compound	space group	system	functional	ideal tensile strength [GPa]	tensile strain at the peak stress [%]
K2WCl6	I4/mmm	along: 0 0 1	r2SCAN meta-GGA	4.48	84